First-principles data

Ni₂Ti₃Zn (P4/mmm, #123) by r2SCAN -> d_NN(Ti–Ni) 2.57 angstrom, d_NN(Ti–Zn) 2.72 angstrom
(001)-oriented B₃NiV surface (Pmma, #51), spin polarisation off by r2SCAN -> surface energy γ 1.94 J/m^2